Computed values

compound & symmetry & system & functional & remark & result & measured \\
\hline
Nb3Si & I-4 & at 600 K & DFT-r2SCAN & - & frequency at which the normalised accumulated lattice thermal conductivity reaches 50% 58 1/cm; frequency at which the normalised accumulated lattice thermal conductivity reaches 90% 132 1/cm & - \\
VAu4 & No. 12 & -2.4% biaxial strain in the (001) plane, other dimensions held & DFT-HSE06 & - & total magnetic moment per atom 0.0 Bohr magnetons per atom & unstrained VAu4 (I4/m): saturation moment per atom = 0.2 μB (0 K, approximate value, ordered alloy) \\
YTlGeBr6 & No. 149 & - & DFT-PBEsol & - & lowest optical-branch frequency at the BZ center (negative for an imaginary mode) 19.89 1/cm & - \\
Ti2CSi MAX phase & - & Si-site Ga (GaSi), 1 in 8 & r²SCAN+rVV10 & - & substitution energy 0.1 eV & - \\
BaAu3Sn & No. 107 & - & DFT-r2SCAN & - & volumetric mass density 11 g/cm³ & - \\
NiSn2 & No. 140 & - & PBEsol+DMFT & - & computed energy band gap 0.0 eV & - \\
half-Heusler VRuSb & F-43m & self-trapped electron & DFT-r2SCAN & no self-trapped carrier was found & energy gain upon self-trapping 0.00 eV & - \\
NbV8Mo3 & No. 156 & - & DFT-r2SCAN & - & Drude plasma energy ħΩ_p 3.16 eV; root-mean-square Fermi velocity 3.00 ×10⁵ m/s; ρ·λ 15.6 ×10⁻¹⁶ Ω m²; lowest Drude plasma frequency 2.54 eV; largest principal plasma frequency 3.44 eV; ρ_0λ along the best axis 13.8 ×10⁻¹⁶ Ω m² & - \\
C13H10O4 & No. 2 & - & r²SCAN+rVV10 & - & shortest H–O bond length 1.04 Å; shortest C–H bond length 1.08 Å; shortest C–O bond length 1.21 Å; first-neighbor distance r(C–C) 1.37 Å & - \\
LaAgOSe & No. 129 & - & vdW-DF2 & - & lowest optical-branch frequency at the BZ center (negative for an imaginary mode) 18.04 1/cm & - \\
MgZn2(AsO4)2 & P21/c & As vacancy & r²SCAN with HSE06 band edges & - & acceptor level (0/-1) above E_v 2.60 eV; acceptor level (0/-1) below E_c 2.29 eV; double acceptor level (-1/-2) above E_v 2.79 eV; double acceptor level (-1/-2) below E_c 2.10 eV; triple acceptor level (-2/-3) above E_v 3.88 eV; triple acceptor level (-2/-3) below E_c 1.01 eV & - \\
Sc6NiTe2 & No. 189 & - & DFT-r2SCAN & - & Drude plasma energy ħΩ_p 2.19 eV; root-mean-square Fermi velocity 1.93 ×10⁵ m/s; ρ·λ 22.1 ×10⁻¹⁶ Ω m²; lowest Drude plasma frequency 1.44 eV; largest principal plasma frequency 3.20 eV; ρ_0λ along the best axis 11.1 ×10⁻¹⁶ Ω m² & - \\
Si2CGe & No. 186 & - & DFT (LDA) & without LO-TO splitting & top zone-centre optical mode 726 1/cm & - \\
Li3SmBi2S6 & No. 12 & - & DFT-r2SCAN & 4f levels left out & E_hull 0.0 meV atom⁻¹; volumetric mass density 5.02 g/cm³; formation energy with SOC -1.209 eV per atom & - \\
CuPdO2 & No. 53 & temperature: 300 & r²SCAN+U & - & four-phonon contribution to the total scattering rate of heat-carrying phonons at 300 K (BTE, r2SCAN+U) 11.0 %; r2SCAN+U BTE phonon MFP at 50% thermal conductivity accumulation at 300 K 177.2 nm; r2SCAN+U isotope effect P = κ_pure/κ_nat − 1 on the lattice thermal conductivity at 300 K 6.4 % & - \\
zinc germanium arsenide & No. 55 & start: HSE06 & G0W0@HSE06 with spin-orbit coupling & - & G0W0 class margin 0.41 eV; E_inv (G0W0, negative for inverted bands) 0.41 eV & - \\
FeB-type hafnium monosilicide & - & - & DFT-r2SCAN & - & bulk modulus B_0 159 GPa & - \\
Mg6GeO8 & No. 225 & Mg-site Li (LiMg) & r²SCAN with HSE06 band edges & further charges may be stable & acceptor level (0/-1) above E_v 1.67 eV; acceptor level (0/-1) below E_c 4.51 eV & - \\
HgMoN2 & No. 186 & - & r²SCANh & - & total magnetic moment per atom 0.0 Bohr magnetons per atom & - \\
Sc6Te5 & No. 12 & - & DFT-HSE06 & - & heat of formation -1.1 eV per atom & - \\
Cu3Ag & No. 12 & - & DFT-r2SCAN & - & imaginary part of the interband dielectric function at 0.5 eV 8.6; imaginary part of the interband dielectric function at 0.75 eV 2.1; imaginary part of the interband dielectric function at 1 eV 0.86; imaginary part of the interband dielectric function at 1.25 eV 0.45; imaginary part of the interband dielectric function at 1.5 eV 0.29; imaginary part of the interband dielectric function at 2 eV 5.6 & - \\
Y3Mg3CuSn2 & P-62m & - & DFT-r2SCAN & metallic, and in good metals electrons carry most of the heat & bulk modulus divided by modulus of rigidity 1.53; speed of longitudinal sound waves 4.95 km s⁻¹; transverse sound velocity 2.93 km s⁻¹; average speed of sound 3.25 km s⁻¹; Debye temperature θ_D 336 K; κ_L,min 0.73 W/m·K & - \\
FeNi2Zn & No. 65 & - & DFT-r2SCAN & - & average interband contribution to Im(ε) in the 800–2500 nm range 28 & - \\
ScInO3 & No. 185 & - & DFT-r2SCAN & - & Debye-averaged speed of sound 3.52 km s⁻¹; maximum sound velocity over all directions 7.45 km s⁻¹; min. single-crystal sound speed (all directions) 2.56 km s⁻¹; longitudinal acoustic impedance of the polycrystalline aggregate 36.6 MRayl; minimum lattice thermal conductivity at 300 K (Cahill model) 1.11 W/m·K & - \\
M-terbium tantalate & - & O-site F (FO), site 8f at 0.16 0.29 0.66 & r²SCAN with HSE06 band edges & - & full width at half maximum of the emission band at 300 K for hole capture at charge 0 0.69 eV & - \\
Zr2ICl5 & No. 38 & - & r²SCAN+rVV10 & - & heat of formation -1.9 eV per atom & - \\
Sm2EuBeO5 & P21/c & - & DFT-r2SCAN & - & electron DOS mass m_de 0.55 m_e; effective density of states at the conduction band edge at 300 K 1e+19 per cm³; energy difference from the first conduction band to the next with the same spin 0.43 eV; absolute energy difference between the majority- and minority-spin conduction band edges 0.26 eV; hole DOS effective mass 23 m_e; VB effective density of states at 300 K 2.8e+21 per cm³ & - \\
Rb6Cl5F & No. 12 & - & r²SCAN+rVV10 & - & average volume per atom 33 Å3/atom & - \\
CoNi2Al4 & R-3m & (0001) surface, 6.5 Å film & HISS & - & DOS within ~0.2 eV of E_F 0.293 states/eV per atom & - \\
zinc telluride & No. 216 & Cl–vacancy complex (ClTe–VZn) & DFT-HSE06 & - & binding energy of the complex (positive = bound) for Fermi energy at the valence band edge 0.71 eV; binding energy of the complex (positive = bound) for Fermi energy at mid-gap 1.19 eV; binding energy of the complex (positive = bound) for neutral defects 2.88 eV & - \\
Bi2SnTeSe4 & No. 1 & - & DFT-HSE06 & - & computed energy band gap 1.2 eV & - \\
orthorhombic BaPd(010) on top of orthorhombic MoP2(010), coincidence cell 3 & - & - & r²SCAN+rVV10 & - & work of separation 1.21 J m-2; shortest nearest-neighbor distance across the interface 3.07 Å; contact potential -2.81 eV & - \\